Simulation summary

Q: What does DFT-PBEsol give for tetragonal ordered HgSn0.5Si0.5P2 [No. 82] (using the Hg2GeSiP4 cell parameters)?
A: The elastic constant C33 is 120.9 GPa, the elastic constant C44 is 46.95 GPa, the Poisson's ratio (Hill average) is 0.345, the longitudinal speed of sound in a polycrystal is 4.745 km/s, the transverse speed of sound in a polycrystal is 2.307 km/s and the elastic Debye temperature is 277.4 K.